Calculated properties

barium cobalt rhodium arsenide (BaCoRhAs₂) (space group I4̄m2) by r2SCAN meta-GGA -> net spin moment 0.00 Bohr magnetons per atom